DFT results

Calculations on Zr2Co2Ge (C2/c) with DFT-r2SCAN yield a plasma frequency of 2.23 eV, a rms Fermi velocity of 1.97 ×10⁵ m/s, a resistivity times mean free path of 21.2 ×10⁻¹⁶ Ω m², a lowest plasma frequency of 1.97 eV, a highest plasma frequency of 2.59 eV and a resistivity times mean free path along best axis of 16.9 ×10⁻¹⁶ Ω m².

Calculations on FeCo2Pt8 (C2/m) with DFT-r2SCAN yield a plasma frequency of 3.76 eV, a rms Fermi velocity of 3.14 ×10⁵ m/s, a resistivity times mean free path of 13.2 ×10⁻¹⁶ Ω m², a lowest plasma frequency of 3.44 eV, a highest plasma frequency of 3.96 eV and a resistivity times mean free path along best axis of 11.2 ×10⁻¹⁶ Ω m².

With DFT-r2SCAN, we obtain for BaSrCaAu₂ (C2/m, monoclinic) a plasma frequency of 2.34 eV, a rms Fermi velocity of 3.95 ×10⁵ m/s, a resistivity times mean free path of 37.2 ×10⁻¹⁶ Ω m², a lowest plasma frequency of 2.10 eV, a highest plasma frequency of 2.55 eV and a resistivity times mean free path along best axis of 33.3 ×10⁻¹⁶ Ω m².

Calculations on La₆Rh₃Pt (P2₁/m, monoclinic) with DFT-r2SCAN yield a plasma frequency of 1.97 eV, a rms Fermi velocity of 2.40 ×10⁵ m/s, a resistivity times mean free path of 33.0 ×10⁻¹⁶ Ω m², a lowest plasma frequency of 1.85 eV, a highest plasma frequency of 2.19 eV and a resistivity times mean free path along best axis of 28.1 ×10⁻¹⁶ Ω m².

Calculations on GdCu4Au (F-43m) with DFT-r2SCAN yield a plasma frequency of 3.95 eV, a rms Fermi velocity of 4.24 ×10⁵ m/s, a resistivity times mean free path of 15.2 ×10⁻¹⁶ Ω m² and a spin polarisation of current of -5 %.

With DFT-r2SCAN, we obtain for Y₂RhZn (Amm2, orthorhombic) a plasma frequency of 3.30 eV, a rms Fermi velocity of 3.68 ×10⁵ m/s, a resistivity times mean free path of 18.9 ×10⁻¹⁶ Ω m², a lowest plasma frequency of 2.80 eV, a highest plasma frequency of 3.52 eV and a resistivity times mean free path along best axis of 15.4 ×10⁻¹⁶ Ω m².

Calculations on Mg₂PdGa₆ (C2/m, monoclinic) with DFT-r2SCAN yield a plasma frequency of 6.45 eV, a rms Fermi velocity of 9.51 ×10⁵ m/s, a resistivity times mean free path of 11.7 ×10⁻¹⁶ Ω m², a lowest plasma frequency of 5.78 eV, a highest plasma frequency of 6.89 eV and a resistivity times mean free path along best axis of 10.6 ×10⁻¹⁶ Ω m².

Calculations on ZrPd2Bi (P4/mmm) with DFT-r2SCAN yield a plasma frequency of 4.92 eV, a rms Fermi velocity of 7.34 ×10⁵ m/s, a resistivity times mean free path of 16.5 ×10⁻¹⁶ Ω m², a lowest plasma frequency of 3.30 eV, a highest plasma frequency of 5.56 eV and a resistivity times mean free path along best axis of 13.7 ×10⁻¹⁶ Ω m².

Calculations on Y₂PdSi₃ (P6/mmm, hexagonal) with DFT-r2SCAN yield a plasma frequency of 3.44 eV, a rms Fermi velocity of 5.08 ×10⁵ m/s, a resistivity times mean free path of 22.0 ×10⁻¹⁶ Ω m², a lowest plasma frequency of 3.29 eV, a highest plasma frequency of 3.52 eV and a resistivity times mean free path along best axis of 21.5 ×10⁻¹⁶ Ω m².

Calculations on NbV₂B (Cmcm, orthorhombic) with DFT-r2SCAN yield a plasma frequency of 3.52 eV, a rms Fermi velocity of 2.96 ×10⁵ m/s, a resistivity times mean free path of 12.7 ×10⁻¹⁶ Ω m², a lowest plasma frequency of 2.60 eV, a highest plasma frequency of 4.08 eV and a resistivity times mean free path along best axis of 9.41 ×10⁻¹⁶ Ω m².

Calculations on La₃Rh₉GeB₂ (P3̄m1, trigonal) with DFT-r2SCAN yield a plasma frequency of 2.93 eV, a rms Fermi velocity of 2.68 ×10⁵ m/s, a resistivity times mean free path of 18.1 ×10⁻¹⁶ Ω m², a lowest plasma frequency of 2.68 eV, a highest plasma frequency of 3.04 eV and a resistivity times mean free path along best axis of 16.7 ×10⁻¹⁶ Ω m².

With DFT-r2SCAN, we obtain for Ti6Mn5Rh (Immm) a plasma frequency of 4.13 eV, a rms Fermi velocity of 3.77 ×10⁵ m/s, a resistivity times mean free path of 12.2 ×10⁻¹⁶ Ω m², a lowest plasma frequency of 3.90 eV, a highest plasma frequency of 4.48 eV and a resistivity times mean free path along best axis of 10.4 ×10⁻¹⁶ Ω m².